Simulation summary

Task: estimate the DFT (PBEsol) result for tetragonal AgAl3As2Se2 [P-4m2].
Answer: unit cell volume 188.0 Å³ and number of atoms in the cell 8

Q: What does PET-OMat-S (machine-learned potential) give for monoclinic Al7P6Sb [Cm]?
A: The unit cell volume (Z = 2) is 615.3 Å³.

Q: What does DFT (PBEsol) give for NiAl2 [Fm-3m]?
A: The unit cell volume (12 atoms) is 178.6 Å³ and the volume per atom is 14.88 Å³.

Q: What does PET-MAD-S 1.6 (machine-learned potential) give for tetragonal BAl4As4Sb [I-4m2]?
A: The cell volume V (20 atoms) is 443.3 Å³.

Q: What does AM05 give for monoclinic Y4AlGaSi4 [C2/m]?
A: The cell volume (20 atoms) is 395.5 Å³.

Task: estimate the MACE-MPA-0 (machine-learned potential) result for tetragonal Co2Ni3Ag [P4/mmm].
Answer: cell volume V (6 atoms) 72.73 Å³

Q: What does SevenNet-0 (machine-learned potential) give for Ti4FeCo3 [P4/mmm]?
A: The cell volume V is 105.2 Å³ and the number of atoms in the cell is 8.

Q: What does DFT (PBEsol) give for monoclinic YTlTeS [C2/m]?
A: The conventional cell volume is 455.2 Å³ and the number of atoms in the cell is 16.

Task: estimate the r2SCAN+rVV10 result for RbHoSnBr6 [P312].
Answer: conventional cell volume 340.8 Å³, number of formula units Z 1 and volume per atom 37.87 Å³

Task: estimate the DFT-LDA result for monoclinic Al4As3Sb [Cm].
Answer: unit cell volume 380.0 Å³, number of formula units Z 2 and volume per atom 23.75 Å³

Task: estimate the rev-vdW-DF2 result for orthorhombic ZnSnSCl2 [Cmcm].
Answer: unit cell volume 448.3 Å³ and number of atoms in the cell 20

Q: What does DFT (PBEsol) give for antifluorite Li2S?
A: The unit-cell volume is 180.8 Å³, the number of formula units Z is 4 and the volume per atom is 15.07 Å³.

Task: estimate the DFT (PBEsol) result for trigonal RuCoNiGe6 [P3m1].
Answer: unit cell volume (9 atoms) 138.7 Å³

Task: estimate the DFT (PBEsol) result for KCrS2 [R-3m].
Answer: conventional cell volume (hexagonal axes) 235.4 Å³, number of formula units Z 3 and volume per atom 19.61 Å³

Task: estimate the r2SCAN meta-GGA result for Cr8Tc [I4/mmm].
Answer: unit cell volume (Z = 2) 232.6 Å³

Task: estimate the r2SCAN meta-GGA result for monoclinic Mg2Al4ZrSiN8 [Pm].
Answer: unit-cell volume 180.6 Å³ and number of formula units Z 1

Q: What does TPSS give for cubic Sc2RuCo [Fm-3m]?
A: The unit-cell volume is 249.0 Å³ and the number of formula units Z is 4.

Task: estimate the r2SCAN+rVV10 result for monoclinic InTeCl [P21/c].
Answer: cell volume (24 atoms) 741.8 Å³

Q: What does SevenNet-l3i5 (machine-learned potential) give for orthorhombic AlGaAs2 [Pmn21]?
A: The unit cell volume (8 atoms) is 189.9 Å³.

Task: estimate the r2SCAN+rVV10 result for K8FeSb7S16 [P-1].
Answer: conventional cell volume 1827 Å³ and number of formula units Z 2

Task: estimate the DFT-LDA result for monoclinic Y3In3AlGaN8 [Cm].
Answer: volume of the conventional unit cell (32 atoms) 385.8 Å³

Task: estimate the PET-OMat-S (machine-learned potential) result for tetragonal Sc2VPO8 [I-4m2].
Answer: cell volume V (24 atoms) 276.5 Å³

Task: estimate the r2SCAN+rVV10 result for monoclinic C6Br4O6Ru2 [C2/m].
Answer: unit cell volume 680.0 Å³, number of atoms in the cell 36 and volume per atom 18.89 Å³

Q: What does r2SCAN meta-GGA give for rhombohedral Sc2GeTe [R-3m]?
A: The unit cell volume (hexagonal axes) is 280.7 Å³ and the number of atoms in the cell is 12.

Task: estimate the r2SCAN meta-GGA result for La6In2N [Fm-3m].
Answer: cell volume V (36 atoms) 1093 Å³

Q: What does r2SCAN+D3(BJ) give for rhombohedral Mo2SSeTe2 [R3m]?
A: The cell volume V (hexagonal axes, 18 atoms) is 394.7 Å³ and the volume per atom is 21.93 Å³.

Task: estimate the optB86b-vdW result for orthorhombic TlIn3Br4 [Pmm2].
Answer: unit cell volume 257.6 Å³, number of atoms in the cell 8 and volume per atom 32.20 Å³

Q: What does r2SCAN meta-GGA give for monoclinic Au3In2Ga2 [C2/m]?
A: The unit-cell volume is 291.5 Å³ and the number of atoms in the cell is 14.

Q: What does r2SCAN meta-GGA give for Th3Mo2Os5 [P-1]?
A: The conventional cell volume (40 atoms) is 766.0 Å³.

Task: estimate the r2SCAN+rVV10 result for AlSeBr [P21/c].
Answer: unit cell volume 332.5 Å³ and number of atoms in the cell 12

Q: What does BEEF-vdW give for rock-salt PbSe [Fm-3m]?
A: The unit cell volume is 247.5 Å³ and the number of formula units Z is 4.

Q: What does r2SCAN meta-GGA give for tetragonal Ca4Zn3In [I4/mmm]?
A: The unit cell volume (16 atoms) is 407.8 Å³.